DFT results

Formula	Space group	Theory	Result
LaNi<sub>2</sub>PC	Cmcm, orthorhombic	r2SCAN meta-GGA	conventional cell volume 282.7 Å³; number of formula units Z 4
BiSbSTe<sub>2</sub>	R3m, rhombohedral	PET-OMat-S+D3(BJ) (machine-learned potential)	conventional cell volume (hexagonal axes, Z = 3) 449.8 Å³
ZnTiTeO<sub>6</sub>	P312, trigonal	r2SCAN meta-GGA	conventional cell volume (9 atoms) 100.2 Å³; volume per atom 11.13 Å³
β-manganese monoselenide	-	DFT (PBEsol)	conventional cell volume 196.5 Å³; number of atoms in the cell 8
aluminium monoselenide (AlSe)	C2/m, monoclinic	r²SCAN+D4	conventional cell volume 213.6 Å³; number of atoms in the cell 8
MgAl2S4	I-42m	HSE06 hybrid DFT	conventional cell volume (14 atoms) 306.1 Å³
La<sub>3</sub>Pd<sub>2</sub>Si<sub>2</sub>N<sub>3</sub>	I4/mmm, tetragonal	DFT (PBEsol)	conventional cell volume 334.5 Å³; number of formula units Z 2
ZrTiAs<sub>2</sub>Te<sub>2</sub>	Imm2, orthorhombic	SevenNet-l3i5 (machine-learned potential)	conventional cell volume 264.0 Å³; number of formula units Z 2
TaIrCuIn	F-43m, cubic	optPBE-vdW	conventional cell volume 262.8 Å³; number of atoms in the cell 16; volume per atom 16.42 Å³
Ti<sub>3</sub>GeSi<sub>5</sub>	I4mm, tetragonal	r2SCAN meta-GGA	conventional cell volume 260.1 Å³; number of formula units Z 2; volume per atom 14.45 Å³
cubic cadmium thioindate	-	MS2	conventional cell volume (Z = 8) 1292 Å³
Pd<sub>2</sub>Au<sub>3</sub>In<sub>3</sub>	P-62m, hexagonal	DFT (PBEsol)	conventional cell volume (8 atoms) 144.0 Å³